Within r2SCAN, Sc2Co3Si (P63/mmc) is found to have a unit cell volume of 165.8 Å³, a number of formula units Z of 2 and a volume per atom of 13.82 Å³. Hf4N3 (R3m) was studied in r2SCAN, where its unit cell volume (hexagonal axes) equals 278.0 Å³, its number of formula units Z equals 3 and its volume per atom equals 13.24 Å³. CSi7 (P-4m2) was studied in PET-OMAD-S (machine-learned potential), where its volume of the conventional unit cell (Z = 1) equals 137.9 Å³. MgCo6P4 (P-6m2) was studied in PBEsol, where its cell volume V (11 atoms) equals 121.1 Å³. Within r2SCAN+rVV10, NaLaS2 (R-3m) is found to have a conventional cell volume (hexagonal axes, 12 atoms) of 301.4 Å³. Within PBEsol, GaAl7P8 (P3m1) is found to have a unit cell volume of 326.8 Å³ and a number of formula units Z of 1. Within r2SCAN, Zr2Pt3Zn (P4/mmm) is found to have a volume of the unit cell of 103.6 Å³, a number of formula units Z of 1 and a volume per atom of 17.26 Å³. HgAl2Se4 (Fd-3m) was studied in r2SCAN+rVV10, where its unit cell volume equals 1276 Å³ and its number of formula units Z equals 8. Sc6Zn5In (Cmmm) was studied in r2SCAN, where its unit cell volume (Z = 2) equals 461.0 Å³. Within r2SCAN+rVV10, Ba5Te4I (Immm) is found to have a volume of the unit cell of 854.8 Å³ and a number of atoms in the cell of 20. Within PBEsol, Zr3CN2 (P-3m1) is found to have a unit cell volume of 72.75 Å³, a number of atoms in the cell of 6 and a volume per atom of 12.12 Å³. Within r2SCAN, MgHf2N3 (P-3m1) is found to have a unit cell volume of 67.86 Å³, a number of formula units Z of 1 and a volume per atom of 11.31 Å³.